Q: What does DFT-HSE06 give for S on O's site in amorphous GeO2 (mean over sites) (remark: this method failed its lab check; a learned potential made the glass)?
A: The effective correlation energy U (charge +1) is -1.00 eV and the effective correlation energy U (charge 0) is 4.72 eV.

Task: estimate the DFT-HSE06 result for H on O's site in amorphous HfSiO4 (mean over sites) (remark: this method failed its lab check; a learned potential made the glass).
Answer: effective correlation energy U (charge 0) -0.23 eV

Q: What does DFT-HSE06 give for the point defect F_O in non-crystalline Ti33.33O66.67 (average over sites) (remark: this method failed its lab check; a learned potential made the glass; only 2 of 6 sites gave a value)?
A: The effective correlation energy U (charge 0) is 0.23 eV.

Q: What does DFT-HSE06 give for the point defect Mn_In in non-crystalline In40O60 (average over sites) (remark: this method failed its lab check; a learned potential made the glass)?
A: The effective correlation energy U (charge 0) is 1.21 eV.

Task: estimate the DFT-HSE06 result for Bi on Si's site in amorphous Si4O5N2 (mean over sites) (remark: this method failed its lab check in oxides; a learned potential made the glass; HSE06 spreads holes too much in silica; only 2 of 6 sites gave a value).
Answer: effective correlation energy U (charge 0) 0.50 eV and effective correlation energy U (charge -1) 4.03 eV

Q: What does DFT-HSE06 give for the point defect Au_i in non-crystalline Si40N40O20 (average over sites) (remark: this method failed its lab check in oxides; a learned potential made the glass; only 2 of 6 sites gave a value)?
A: The effective correlation energy U (charge +1) is 3.02 eV.

Q: What does DFT-HSE06 give for the point defect C_i in non-crystalline Zr18.18Al18.18O63.64 (average over sites) (remark: this method failed its lab check; a learned potential made the glass)?
A: The effective correlation energy U (charge -3) is -1.02 eV.